{"formula": "AgPN2", "sg": "I-42d", "case": "holes", "xc": "HSE06 + SOC", "maximum power factor per unit relaxation time (PF/τ) at room temperature [×10¹⁰ W/(m K² s)]": 22, "maximum power factor per unit relaxation time (PF/τ) at 600 K [×10¹⁰ W/(m K² s)]": 50, "maximum power factor per unit relaxation time (PF/τ) at 900 K [×10¹⁰ W/(m K² s)]": 64}
{"formula": "Pd2NiAl", "sg": "Fm-3m", "xc": "r2SCAN", "ε2^inter(3 eV)": 12, "ε2^inter(5 eV)": 5.7}
{"formula": "Ti2VW", "sg": "F-43m", "xc": "r2SCAN", "λ at the reflectance dip [nm]": 390, "R at the reflectance dip [%]": 48}
{"formula": "CuS8Sc5(210) surface", "sg": "F-43m", "xc": "r2SCAN", "γ_surf [J m⁻²]": 0.7}
{"formula": "platinum diselenide", "sg": "Fd-3m", "xc": "HSE06", "theoretical smallest direct gap [eV]": 1.594}
{"formula": "AlBMn", "sg": "C2/m", "xc": "r2SCAN+rVV10", "theoretical energy gap between occupied and unoccupied states [eV]": 0.096}
{"formula": "C12H11CdN9O3", "sg": "C2", "xc": "r2SCAN+rVV10", "E_above_hull [meV atom⁻¹]": 258, "energy of cohesion [eV per atom]": 4.88, "calculated density [g/cm3]": 1.85}
{"formula": "Cmcm CsCuO(100) on C2/c BiVO4(010)", "xc": "r2SCAN+rVV10", "interface separation energy [J m⁻²]": 0.559, "shortest interfacial contact distance [Å]": 2.95, "interface dipole [eV]": -2.12}